DFT results

r²SCAN+rVV10 predicts that Sr3Pd4Bi2 (space group No. 12) has a mean Bader basin volume (Sr) of 20.1 Å³, a mean Bader basin volume (Pd) of 25.5 Å³ and a mean Bader basin volume (Bi) of 33.7 Å³.

r2SCAN gives Ti3V (space group Fm-3m) a mean Bader basin volume (Ti) of 15.3 Å³ and a mean Bader basin volume (V) of 21.5 Å³.

r2SCAN predicts that ZrMoB2 (space group No. 38) has a mean Bader basin volume (Zr) of 12.2 Å³, a mean Bader basin volume (Mo) of 15.3 Å³ and a mean Bader basin volume (B) of 9.7 Å³.

r²SCAN+rVV10 predicts that Cs3La2NpSe6 (space group No. 12) has a mean Bader basin volume (Cs) of 38.8 Å³, a mean Bader basin volume (La) of 22.5 Å³, a mean Bader basin volume (Np) of 22.8 Å³ and a mean Bader basin volume (Se) of 39.6 Å³.

r²SCAN+rVV10 gives C2H5N3O4S2 (space group No. 19) a mean Bader basin volume (C) of 8.1 Å³, a mean Bader basin volume (H) of 2.7 Å³, a mean Bader basin volume (O) of 16.6 Å³, a mean Bader basin volume (N) of 14.3 Å³ and a mean Bader basin volume (S) of 14.1 Å³.

r²SCAN+rVV10 predicts that C11H11NO5 (space group No. 2) has a mean Bader basin volume (C) of 9.3 Å³, a mean Bader basin volume (H) of 5.5 Å³, a mean Bader basin volume (O) of 15.9 Å³ and a mean Bader basin volume (N) of 6.7 Å³.

r2SCAN gives Sr5Mg3 (space group No. 123) a mean Bader basin volume (Sr) of 31.7 Å³ and a mean Bader basin volume (Mg) of 58.7 Å³.

r2SCAN predicts that FeNi12Zn3 (space group No. 123) has a mean Bader basin volume (Fe) of 10.0 Å³, a mean Bader basin volume (Ni) of 11.2 Å³ and a mean Bader basin volume (Zn) of 10.4 Å³.